DFT results

Q: What does DFT-r2SCAN give for Ni6InPo2 (space group I4mm)?
A: The formation enthalpy is 0.03 eV per atom.

Task: estimate the DFT-r2SCAN result for W2CO2 (space group P3m1).
Answer: formation enthalpy -1.27 eV per atom

In experiments on InN (P63mc), the formation enthalpy is -4.8 kcal/mol (298 K).
Q: What does DFT-r2SCAN give for cubic indium nitride?
A: The formation enthalpy is -0.09 eV per atom.

Task: estimate the r²SCAN+U result for Cs2AgNiF6 (space group Pmc21).
Answer: formation enthalpy -2.33 eV per atom

Task: estimate the DFT-r2SCAN result for SmTiTaO6 (space group Pna2_1).
Answer: formation enthalpy -3.48 eV per atom

Q: What does DFT-HSE06 give for SrHgS2 (space group C2/m)?
A: The formation enthalpy is -1.28 eV per atom.

Q: What does r²SCAN+D4 give for YPtAs (space group P6_3/mmc)?
A: The formation enthalpy is -1.39 eV per atom.

Task: estimate the r²SCAN+rVV10 result for HgCdAsBr (space group Pmma).
Answer: formation enthalpy -0.42 eV per atom

Task: estimate the DFT-r2SCAN result for GaSn2Br5 (space group P-1).
Answer: formation enthalpy -0.75 eV per atom

Q: What does DFT-PBEsol give for Pb2Th5O12 (space group C2/m)?
A: The formation enthalpy is -3.27 eV per atom.

Q: What does DFT-r2SCAN give for PbSb2O6 (space group P-31m) (remark: doubtful: it includes the strain energy of another functional's geometry)?
A: The formation enthalpy is -1.64 eV per atom.

Measurements on InSe (phase not stated) find a formation enthalpy of -28.2 kcal/mol (298 K, combustion calorimetry).
Q: What does vdW-DF3-opt2 give for InSe (indium monoselenide) (space group C2/m)?
A: The formation enthalpy is -0.46 eV per atom.

Q: What does DFT-r2SCAN give for PdCd2 (space group P4/mmm)?
A: The formation enthalpy is -0.33 eV per atom.

Q: What does rev-vdW-DF2 give for Ta3InC (space group Pm-3m)?
A: The formation enthalpy is -0.04 eV per atom.

Q: What does r²SCAN+rVV10 give for HgCd2 (space group I4/mmm)?
A: The formation enthalpy is -0.01 eV per atom.

Task: estimate the r²SCAN+rVV10 result for ordered AgTe1.5Se0.5 (space group P-3m1).
Answer: formation enthalpy -0.02 eV per atom